DFT results

crystal & symmetry & system & functional & remark & result \\
\hline
Ir(001) on TiN(001) (rock salt structure) & - & - & r2SCAN+rVV10 & - & W$_{sep}$ 3.49 J m⁻²; interfacial work of adhesion (bounded above by 2γ of the metal) 3.49 J m⁻²; Young contact angle θ$_{Y}$ 90.9 deg; vertical distance across the interface 2.12 angstrom \\
Sr(BF$_{4}$)(PF$_{6}$) & P$\bar{6}$2m, #189 & - & DFT (r2SCAN) & - & crystal density 3.11 g cm⁻³ \\
V$_{3}$S$_{2}$ & I4/mmm, #139 & - & DFT (LDA) & - & density of states N(E) averaged over approximately E$_{F}$ ± 0.2 eV 0.663 states/eV per atom \\
ReCl$_{3}$ & R$\bar{3}$m, #166 & - & r2SCAN+rVV10 and r2SCAN & - & dominant Raman mode frequency 278 cm⁻¹; percentage of the total Raman spectral area in the strongest line 19; scattering efficiency per unit path length and solid angle of the strongest Raman peak 540 ×10⁻⁹ per cm per sr; total Raman scattering efficiency S 2900 ×10⁻⁹ per cm per sr; average electronic dielectric constant 4.25 \\
Tm$_{2}$Cu(SO$_{4}$)$_{2}$(TeO$_{3}$)$_{2}$ & P$\bar{1}$, #2 & - & DFT (r2SCAN) & - & K/μ 1.62; v$_{l}$ 4.45 km s⁻¹; speed of sound (transverse waves) 2.59 km s⁻¹; average elastic wave velocity v$_{m}$ 2.87 km s⁻¹; T$_{D}$ 364 K; minimal lattice thermal conductivity (k$_{min}$) 0.97 W/m·K \\
Ca2LuO2N & I4/mmm & - & DFT (r2SCAN) & - & net magnetization 0.0 μB/atom \\
CsK$_{2}$PdF$_{5}$ & P4/mbm, #127 & - & DFT (r2SCAN) & - & hydrostatic pressure coefficient of the energy gap 20.4 meV/GPa; calculated band gap volume deformation potential -0.64 eV; calculated hydrostatic deformation potential of the lowest direct gap (dE/d ln V) -0.66 eV; bulk modulus 31.5 GPa \\
gamma-CuTi-type ZrAg & - & - & DFT (r2SCAN) & - & root-mean-square displacement of Zr along one axis at 0 K 0.037 angstrom; root-mean-square displacement of Ag along one axis at 0 K 0.040 angstrom \\
rocksalt TiC & Fm$\bar{3}$m, #225 & single silicon impurity atom & DFT (r2SCAN) & it replaces Ti; with a chemical potential of -1.96 eV for the replaced atom & solution energy E$_{sol}$ (elemental solute reference) 2.49 eV \\
Cu$_{6}$Au$_{5}$Ge & Immm, #71 & - & DFT (r2SCAN) & - & Cu 3d orbital occupancy per atom 9.8; barycentre of the filled part of the Cu 3d band referenced to the Fermi energy -2.83 eV; Au 5d orbital occupancy per atom 9.8; barycentre of the filled part of the Au 5d band referenced to the Fermi energy -4.78 eV; Ge 4s orbital occupancy per atom 1.6; barycentre of the filled part of the Ge 4s band referenced to the Fermi energy -8.95 eV \\
C$_{9}$H$_{6}$CoN$_{8}$O$_{2}$ & C2, #5 & - & r2SCAN+rVV10 & - & electron density-of-states effective mass 15 m_0; 300 K effective density of conduction-band states N$_{C}$ 1.5e+21 per cm³; ΔE to next CB (same spin) 0.29 eV; m$_{h}$* (DOS) 14 m_0; effective density of states for holes at T = 300 K 1.3e+21 per cm³; VB1–VB2 splitting in the spin channel of the VBM 0.03 eV \\
Ce$_{2}$ICl$_{5}$ & Pm, #6 & - & r2SCAN+U & - & opposite-spin valence band edge below the VBM 0.67 eV; spin splitting between the conduction band edges 0.88 eV \\